Q: What does r2SCAN give for orthorhombic N1 Pr3 S3 (space group Pnma)?
A: The field gradient Vzz (N) is 0.93 ×10²¹ V/m², the field gradient's asymmetry (N) is 0.26, the quadrupole coupling size (N) is 0.459 MHz and the highest NQR line (N) is 0.375 MHz.

Q: What does r2SCAN+U give for tetragonal F5 Li1 U1 (space group I41/a)?
A: The shear modulus is 43.9 GPa, the Young's modulus is 112 GPa, the Poisson ratio is 0.27, the density is 6.28 g/cm³, the hydrostatic bulk modulus is 81.9 GPa and the universal anisotropy index is 0.41.